WVS3Se [P3m1, no. 156] by DFT-LDA => unit-cell volume 103.5 Å³, number of atoms in the cell 6
SnPb2O4 [P1] by rVV10 => unit-cell volume 257.5 Å³, number of atoms in the cell 14
gallium monoarsenide (GaAs) by GFN1-xTB (tight binding) => unit-cell volume 192.8 Å³, number of formula units Z 4
Au7Pd3Li2 [Fmmm, no. 69] by r2SCAN+rVV10 => unit-cell volume 761.8 Å³, number of formula units Z 4, volume per atom 15.87 Å³
PtAu3 [C2/m] by r2SCAN meta-GGA => unit-cell volume (Z = 2) 135.2 Å³
SnSi3 [P-6m2, no. 187] by GFN1-xTB (tight binding) => unit-cell volume 194.0 Å³, number of formula units Z 2
AlGaMn4 [Cmmm, no. 65] by HSE06 hybrid DFT => unit-cell volume (12 atoms) 135.1 Å³
AgNaCO3 [P63/mmc, no. 194] by MACE-MPA-0+D3(BJ) (machine-learned potential) => unit-cell volume (Z = 2) 154.8 Å³, volume per atom 12.90 Å³
AlIn2N3 [Cmc21, no. 36] by r2SCAN+rVV10 => unit-cell volume (24 atoms) 325.4 Å³, volume per atom 13.56 Å³
Cu2CaSr [Amm2, no. 38] by r2SCAN meta-GGA => unit-cell volume 207.7 Å³, number of atoms in the cell 8
Zr2Sc2O7 [Fd-3m, no. 227] by r2SCAN meta-GGA => unit-cell volume 1062 Å³, number of formula units Z 8
Pt3NbS8 [P-3m1, no. 164] by BEEF-vdW (remark: doubtful: it relaxed to a cell whose proportions differ from the given one's by over 8%) => unit-cell volume 263.3 Å³, number of formula units Z 1
Mn4Y8Ba5O21 [I4/m, no. 87] by r2SCAN+U => unit-cell volume (76 atoms) 1107 Å³
TaMo3N4 [P-3m1] by r2SCAN meta-GGA => unit-cell volume (Z = 1) 81.35 Å³
AlCd2AgO4 [I-42m, no. 121] by r2SCAN meta-GGA => unit-cell volume (16 atoms) 229.1 Å³, volume per atom 14.32 Å³
eta2-AlCu [C2/m, no. 12] by r2SCAN meta-GGA => unit-cell volume (Z = 10) 273.8 Å³, volume per atom 13.69 Å³
V2ScYSi4S4 [I4mm, no. 107] by r2SCAN meta-GGA => unit-cell volume 386.1 Å³, number of formula units Z 2, volume per atom 16.09 Å³
Co3V2 [I4/mmm, no. 139] by AM05 => unit-cell volume 110.4 Å³, number of atoms in the cell 10
In3BSbPAs2 [Cm, no. 8] by DFT (PBEsol) => unit-cell volume 394.2 Å³, number of formula units Z 2, volume per atom 24.64 Å³
ZnMg3O4 [P4/mmm, no. 123] by DFT (PBE) => unit-cell volume 78.20 Å³, number of atoms in the cell 8
half-Heusler NiLuSb [F-43m, no. 216] by LAK => unit-cell volume 250.7 Å³, number of formula units Z 4
C6H2Cl2O4 [P21/c, no. 14] by rVV10 => unit-cell volume (28 atoms) 338.9 Å³
VAlS4 [P-6m2, no. 187] by PBE+D3(BJ) => unit-cell volume (Z = 1) 101.6 Å³
ZnLiRbS2 [I-4m2, no. 119] by PET-OMAD-S+D3(BJ) (machine-learned potential) => unit-cell volume 196.2 Å³, number of formula units Z 2